Simulation summary

TiGeO4 (space group C2/m) by hybrid DFT (HSE06) -> volume 10.8 Å³/atom